DFT results

Q: What does TM give for the tetragonal calcium silver germanide CaAg<sub>2</sub>Ge<sub>2</sub> (100) surface (I4/mmm, No. 139) (t<sub>film</sub> = 4.3 Å)?
A: The theoretical energy gap is 0.0 eV.